First-principles data

crystal; space group; system; functional; remark; result
NbMoTe3I; Pmmn; -; r²SCAN+rVV10; -; "E_exf per unit area 22.8 meV/Å^2; ionisation energy of a free-standing layer 4.76 eV; net sheet magnetisation of a free-standing layer 0 μB per nm²; calculated difference between the minimum direct gap and the fundamental band gap of the freestanding monolayer 0.00 eV; calculated ΔE_g (free-standing 1L − bulk) 0.36 eV"
Cu2CdGeS2Te2; Fmm2; -; r²SCAN; doubtful: the gap is so narrow that the bands may be inverted; CBM effective mass 0.08 mₑ
La2NiGeO6; C2/m; -; r²SCAN+U; -; "magnitude of e²qQ/h at the Ni site 0.615 MHz; position of the highest-frequency peak in the nickel NQR spectrum 0.308 MHz; principal component of the electric field gradient at the germanium site -0.45 ×10²¹ V/m²; Ge quadrupolar asymmetry parameter η_Q 0.01; magnitude of e²qQ/h at the Ge site 2.13 MHz; position of the highest-frequency peak in the germanium NQR spectrum 0.354 MHz"
KCuScS3; P2_1/m; -; r²SCAN; -; "K 3p orbital occupancy per atom 6.0; band center ε_3p − E_F of occupied K states -13.16 eV; Cu 3d orbital occupancy per atom 9.5; band center ε_3d − E_F of occupied Cu states -2.62 eV; Sc 3d orbital occupancy per atom 1.6; S 3p orbital occupancy per atom 4.9"
CaIrGa5; P4/mmm; -; r²SCAN; -; "volume-specific absorption cross-section σ_abs/V of a small sphere in H₂O (400–700 nm) 15 μm²/μm³; volume-specific absorption cross-section σ_abs/V of a small sphere in H₂O (700–1350 nm) 4.0 μm²/μm³"
cubic BN; -; complex formed by a substitutional C impurity at the B site and a substitutional S impurity at the N site; HSE06; "C_B–S_N can rearrange into a lower defect; shallow levels aren't counted"; max. stable charge state 2 e
Sr2Pb2DyCu3O8; P4/mmm; -; r²SCAN; -; average volume per atom 14.2 Å³/atom
cubic calcium fluoride (111) grown on hexagonal boron nitride (0001); -; -; r²SCAN+rVV10; -; "interfacial work of separation 0.28 J/m²; shortest distance across the interface 2.92 Å; interface dipole Δ 0.31 eV"